Simulation summary

GeSeTh (I4/mmm)
functional: r2SCAN + SOC
remark: The undoped crystal's own electrons and holes change the coefficient by 10 μV/K or more up to 10²¹ per cm³ at 300 K, up to 10²¹ at 600 K and up to 10²¹ at 900 K, and the second set's often at heavier doping and lower temperature too. Those values hang on the overlap, and on giving electrons and holes the same relaxation time. r2SCAN can close a real gap
300 K thermoelectric power (TEP) without doping: 46 μV K⁻¹
600 K thermoelectric power (TEP) without doping: 56 μV K⁻¹

Al$_{2}$Si$_{2}$Sr (P$\bar{3}$m1)
functional: r2SCAN + SOC
remark: The undoped crystal's own electrons and holes change the coefficient by 10 μV/K or more up to 10²⁰ per cm³ at 300 K, up to 10²⁰ at 600 K and up to 10²¹ at 900 K, and the second set's often at heavier doping and lower temperature too. Those values, of which some even have their sign reversed, hang on the overlap, and on giving electrons and holes the same relaxation time. r2SCAN can close a real gap. HSE06 gives these bands no gap
300 K thermoelectric power (TEP) without doping: -34 μV K⁻¹
600 K thermoelectric power (TEP) without doping: -51 μV K⁻¹
900 K thermoelectric power (TEP) without doping: -58 μV K⁻¹

AgAs$_{3}$Sn$_{2}$ (Cc)
functional: r2SCAN + SOC
remark: The undoped crystal's own electrons and holes change the coefficient by 10 μV/K or more up to 10¹⁹ per cm³ at 300 K, up to 10²⁰ at 600 K and up to 10²⁰ at 900 K, and the second set's often at heavier doping and lower temperature too. Those values, of which some even have their sign reversed, hang on the overlap, and on giving electrons and holes the same relaxation time. r2SCAN can close a real gap. HSE06 gives these bands a gap of 0.04 eV
intrinsic thermopower along the third most conductive direction at room temperature: -5 μV K⁻¹
intrinsic thermopower along the third most conductive direction at 600 K: -52 μV K⁻¹
intrinsic thermopower along the third most conductive direction at 900 K: -84 μV K⁻¹

AlMnSi (Pnma)
functional: r2SCAN + SOC
remark: The undoped crystal's own electrons and holes change the coefficient by 10 μV/K or more up to 10¹⁸ per cm³ at 600 K and up to 10¹⁹ at 900 K, and the second set's often at heavier doping and lower temperature too. Those values, of which some even have their sign reversed, hang on the gap, and on giving electrons and holes the same relaxation time
600 K thermoelectric power (TEP) without doping: -58 μV K⁻¹
900 K thermoelectric power (TEP) without doping: -94 μV K⁻¹

TlAlSe2 (I4/mcm)
functional: r2SCAN + SOC
remark: The undoped crystal's own electrons and holes change the coefficient by 10 μV/K or more up to 10¹⁸ per cm³ at 600 K and up to 10¹⁹ at 900 K, and the second set's often at heavier doping and lower temperature too. Those values hang on the gap, and on giving electrons and holes the same relaxation time. r2SCAN usually makes a gap too narrow. HSE06 gives these bands a gap of 0.79 eV
S$_{a}$ (undoped, 600 K): 115 μV K⁻¹
S$_{a}$ (undoped, 900 K): 88 μV K⁻¹
undoped c-axis Seebeck coefficient at 600 K: -589 μV K⁻¹
undoped c-axis Seebeck coefficient at 900 K: -437 μV K⁻¹

Bi$_{2}$GeSe$_{4}$ (R3m)
functional: HSE06 + SOC
S$_{a}$ (undoped, 300 K): 35 μV K⁻¹
S$_{a}$ (undoped, 600 K): 8 μV K⁻¹
S$_{a}$ (undoped, 900 K): -14 μV K⁻¹
undoped c-axis Seebeck coefficient at room temperature: 153 μV K⁻¹
undoped c-axis Seebeck coefficient at 600 K: 147 μV K⁻¹
undoped c-axis Seebeck coefficient at 900 K: 111 μV K⁻¹

InNi$_{2}$SbZr$_{2}$ (I$\bar{4}$2d)
functional: r2SCAN + SOC
remark: The undoped crystal's own electrons and holes change the coefficient by 10 μV/K or more up to 10¹⁹ per cm³ at 600 K and up to 10²⁰ at 900 K, and the second set's often at heavier doping and lower temperature too. Those values, of which some even have their sign reversed, hang on the gap, and on giving electrons and holes the same relaxation time. HSE06 gives these bands a gap of 0.58 eV
300 K thermoelectric power (TEP) without doping: -390 μV K⁻¹
600 K thermoelectric power (TEP) without doping: -246 μV K⁻¹
900 K thermoelectric power (TEP) without doping: -208 μV K⁻¹

AlAuTe$_{2}$ (Ibam)
functional: r2SCAN + SOC
600 K thermoelectric power (TEP) without doping: -188 μV K⁻¹
900 K thermoelectric power (TEP) without doping: -147 μV K⁻¹

Ba$_{2}$PSbSn (P2$_{1}$/m)
functional: r2SCAN + SOC
remark: The undoped crystal's own electrons and holes change the coefficient by 10 μV/K or more up to 10¹⁹ per cm³ at 300 K, up to 10²⁰ at 600 K and up to 10²⁰ at 900 K, and the second set's often at heavier doping and lower temperature too. Those values, of which some even have their sign reversed, hang on the gap, and on giving electrons and holes the same relaxation time. r2SCAN usually makes a gap too narrow. HSE06 gives these bands a gap of 0.23 eV
intrinsic thermopower along the third most conductive direction at room temperature: -132 μV K⁻¹
intrinsic thermopower along the third most conductive direction at 600 K: -121 μV K⁻¹
intrinsic thermopower along the third most conductive direction at 900 K: -118 μV K⁻¹

Ca$_{4}$NPSe (Cmcm)
functional: r2SCAN + SOC
600 K thermoelectric power (TEP) without doping: -188 μV K⁻¹
900 K thermoelectric power (TEP) without doping: -138 μV K⁻¹

Bi$_{6}$GeTe$_{10}$ (R$\bar{3}$m)
functional: HSE06 + SOC
300 K thermoelectric power (TEP) without doping: -27 μV K⁻¹
900 K thermoelectric power (TEP) without doping: -10 μV K⁻¹

BBiS$_{4}$Sr (C2/m)
functional: r2SCAN + SOC
900 K thermoelectric power (TEP) without doping: -235 μV K⁻¹